BaLaMgRuO6 (#82) by r2SCAN meta-GGA -> magnetic moment 0.00 μB per formula unit
lead selenide (PbSe2) (#186) by vdW-DF-cx -> magnetic moment 0.00 μB per formula unit
Ga2AlSbTe6 (#14) by r²SCAN+rVV10 -> magnetic moment 0.00 μB per formula unit
PdPtIn2 intermetallic (#63) by r2SCAN meta-GGA -> magnetic moment 0.00 μB per formula unit